M-gadolinium orthotantalate, at 600 K | r2SCAN | frequency at 50% cumulative lattice thermal conductivity 69 1/cm | frequency at 90% cumulative lattice thermal conductivity 379 1/cm
Ca3SbTe [Cmce] | r2SCAN+rVV10 | mean atomic volume 31.7 Å3/atom
B6Ba3F2O11 [P2_1], free holes | HSE06+SOC (remark: The holes are so heavy that they may hop rather than move in bands, which the calculation assumes) | thermoelectric power at 900 K and a carrier density of 1e+18 cm⁻³ 775 μV/K | thermoelectric power at 900 K and a carrier density of 1e+19 cm⁻³ 576 μV/K | thermoelectric power at 900 K and a carrier density of 1e+20 cm⁻³ 377 μV/K | thermoelectric power at 900 K and a carrier density of 1e+21 cm⁻³ 172 μV/K
calcite-type VBO3 [R-3c] | r2SCAN+D3 | calculated VBM–CBM gap 0.35 eV
Al6C3N2 [R-3m], Mg dopant on an Al site (Mg_Al), site 6c at 0 0 0.31, in the growth that favours it most | r2SCAN with HSE06 band edges (remark: further charges may be stable; Its formation energy is below zero at every Fermi level, so either the crystal takes up this defect in bulk, or a competing phase that would limit it isn't listed) | formation energy for E_F in the middle of the band gap -0.48 eV
CrO6ScSr3(11-20) slab [R-3c], outermost layer 2 Sr, subsurface 2 O | r2SCAN+U | E − E_VBM of occupied surface states 0.13 eV | mean of the two principal surface stresses (tension positive) 1.1 N/m
Al3AsP2 [Imm2] | PBEsol (remark: doubtful) | electron effective mass m* 0.31 m0
Zr3CN2 [Immm] | r2SCAN | C11 477 GPa | C12 115 GPa | C13 161 GPa | C22 535 GPa | C23 118 GPa | C33 465 GPa
LiS4ScU [Imma] | r2SCAN | Li–S nearest-neighbor distance 2.51 angstrom | Sc–S nearest-neighbor distance 2.60 angstrom | U–S nearest-neighbor distance 2.69 angstrom
C28H16Br4N4 [P-1] | r2SCAN+rVV10 | energy separation between the two highest valence bands 0.02 eV
Co3O8Sr3 [Cm] | r2SCAN+U | average Bader charge of Sr 1.62 e | average Bader charge of Co 1.65 e | average Bader charge of O -1.23 e
T2-phase B2GeTa5 | r2SCAN | absorptive part ε_2 of the interband dielectric function averaged from 800 to 2500 nm 31
Ge2RhY2 [C2/m] | r2SCAN | C44 58.0 GPa | C55 59.3 GPa | C66 59.8 GPa | C15 -1.9 GPa | C25 9.8 GPa | C35 10.0 GPa
Cu2In4Sr3 [C2/m] | r2SCAN | hyperbolic window width 0.00 eV | absorptive part ε_2 of the interband dielectric function averaged from 800 to 2500 nm 29
Cl6Fr2NaPu [Fm-3m] | r2SCAN+rVV10 | total magnetic moment per atom 0.00 μB per atom
fcc Cu(100) grown on HfO2(010) (Pbca) | r2SCAN+rVV10 | shortest nearest-neighbour distance across the interface 1.92 angstrom | interfacial dipole energy 0.110 eV